Crystal	Space group	Method	Result
hexagonal niobium gold carbide (Nb2AuC)	No. 194	r2SCAN+rVV10	volume of the unit cell (8 atoms) 118.7 Å³
monoclinic nickel platinum silver oxide (NiPtAg2O4)	No. 10	BEEF-vdW	unit cell volume 108.8 Å³; number of formula units Z 1
orthorhombic silver telluride (Ag2Te3)	No. 43	r2SCAN+rVV10	unit cell volume 1055 Å³; number of formula units Z 8
rhombohedral beryllium zinc selenide (BeZnSe2)	No. 160	PET-OMAD-S (machine-learned potential)	conventional cell volume (hexagonal axes) 235.2 Å³; number of formula units Z 3
Ba3MgO4	Cmmm	r2SCAN+D3(BJ)	cell volume (Z = 2) 295.4 Å³
rhombohedral intermetallic Ru2Pt	No. 155	rMS-RPBEl	unit cell volume (hexagonal axes, Z = 6) 251.0 Å³
tetragonal intermetallic TaW3	No. 129	HSE06	cell volume 130.1 Å³; number of atoms in the cell 8
orthorhombic intermetallic BaMgAg2Al	No. 44	HSE06	unit cell volume (Z = 2) 257.4 Å³; volume per atom 25.74 Å³
trigonal intermetallic Fe3MoAl2	No. 156	r2SCAN	unit cell volume (6 atoms) 79.05 Å³
orthorhombic Ga3Ir3TiHf2Mg3	No. 44	r2SCAN	cell volume (Z = 2) 378.4 Å³; volume per atom 15.76 Å³
trigonal ordered Si0.25Ge0.75	No. 156	LDA	unit cell volume (4 atoms) 86.27 Å³
monoclinic intermetallic Nb2MoAl7Co	No. 8	HISS	unit cell volume 327.1 Å³; number of atoms in the cell 22